Simulation summary

Crystal & Symmetry & Method & Result \\
\hline
orthorhombic ZrTe5 (zirconium pentatelluride) & Cmcm & r2SCAN+rVV10 & volume of the conventional unit cell (24 atoms) 813.6 Å³ \\
trigonal SrMn2PtTe6 & P-3m1 & DFT-r2SCAN & unit cell volume (Z = 1) 290.3 Å³ \\
tetragonal ordered Ba0.5Sr0.5CuSF & P4mm & DFT-r2SCAN & volume of the conventional unit cell (8 atoms) 142.9 Å³ \\
Ca4O3(OH)2 & P-3m1 & r2SCAN+rVV10 & unit-cell volume (Z = 1) 133.2 Å³; volume per atom 12.11 Å³ \\
monoclinic Na2V(CO3)(SO4) & P21/m & r2SCAN+U & volume of the unit cell (24 atoms) 313.0 Å³ \\
Ta5Nb4Pd & P4/mmm & DFT-r2SCAN & unit cell volume 177.0 Å³; number of formula units Z 1 \\
monoclinic Mo2ReS6 & Cm & rev-vdW-DF2 & unit cell volume 317.2 Å³; number of formula units Z 2 \\
CaTaNb2O6 & Amm2 & DFT (LDA) & volume of the conventional unit cell (20 atoms) 242.2 Å³ \\
orthorhombic V5CN4 & Amm2 & DFT-PBE & cell volume V 174.4 Å³; number of formula units Z 2 \\
rhombohedral TiCu4As2P2 & R-3m & r2SCAN+rVV10 & volume of the conventional unit cell (hexagonal axes) 841.9 Å³; number of atoms in the cell 54 \\
wolframite-type ScNbO4 & P2/c & r2SCAN+rVV10 & volume of the unit cell (12 atoms) 138.5 Å³ \\
tetragonal Ba2NpO2N2 & I4/mmm & DFT-r2SCAN & unit-cell volume 248.4 Å³; number of formula units Z 2; volume per atom 17.74 Å³ \\
B20 RuGe & P213 & DFT-PBEsol & unit cell volume (Z = 4) 112.6 Å³ \\
SrCr2Ta2O9 & Aea2 & PBE+U & conventional cell volume (Z = 4) 752.1 Å³ \\
hexagonal TiC (titanium carbide) & P63/mmc & PET-OMat-S (machine-learned potential) & conventional cell volume (Z = 2) 48.70 Å³ \\
rhombohedral Ag2ZrTeO6 & R-3 & DFT-HSE06 & volume of the conventional unit cell (hexagonal axes, 30 atoms) 368.1 Å³; volume per atom 12.27 Å³ \\
monoclinic ScSbS3 & P21/m & r2SCAN+rVV10 & volume of the unit cell (10 atoms) 232.5 Å³ \\
trigonal Hg2Zn4SeTe5 & P3m1 & PET-OMAD-S+D3(BJ) (machine-learned potential) & unit cell volume (Z = 1) 336.6 Å³ \\
half-Heusler titanium nickel tin & - & DFT-PBEsol & conventional cell volume 201.8 Å³; number of atoms in the cell 12 \\
orthorhombic In5N2P3 & Imm2 & DFT-r2SCAN & conventional cell volume 422.3 Å³; number of formula units Z 2; volume per atom 21.11 Å³ \\
tetragonal MnCu5Ga2 & P4/mmm & DFT-r2SCAN & conventional cell volume (8 atoms) 100.6 Å³ \\
tetragonal ordered InTe0.5S0.5 & P4/mmm & DFT-PBE & unit cell volume 109.8 Å³; number of atoms in the cell 4 \\
monoclinic Y3ScGeBiTe2 & Pm & DFT-PBEsol & cell volume V (8 atoms) 216.3 Å³; volume per atom 27.03 Å³ \\
monoclinic PtPdS4 & C2/m & HSE06+D3(BJ) & conventional cell volume (Z = 2) 198.0 Å³; volume per atom 16.50 Å³ \\